Within r²SCAN, tetragonal ordered Sr<sub>0.5</sub>Ca<sub>0.5</sub>TiO<sub>3</sub> (space group P4/mmm, no. 123) (superlattice with a 2 + 2 repeat) (remark: doubtful: two programs disagree under PBEsol) is found to have an imaginary part of the refractive index at 193 nm of 0.822.